Computed values

With r2SCAN+rVV10, we obtain for ordered Hg0.5Cd0.5S [Pmn21, No. 31] a spontaneous polarization of 52.7 μC/cm², an upper-bound estimate of the polarization reversal barrier Eb of 83.0 meV/atom, an upper bound to the double-well depth of the polar distortion of 83.0 meV/atom, an upper limit on the intrinsic ferroelectric switching field Esw of 18.2 MV/cm and an energy of the nonpolar reference structure relative to the polar phase of 83.0 meV/atom. Calculations on (H3O)Al(H5O2)F5·2H2O [Pc, No. 7] with r2SCAN+rVV10 yield a spontaneous polarization of 3.8 μC/cm², an upper-bound estimate of the polarization reversal barrier Eb of 0.3 meV/atom, an upper bound to the double-well depth of the polar distortion of 0.3 meV/atom and an energy of the nonpolar reference structure relative to the polar phase of 0.3 meV/atom.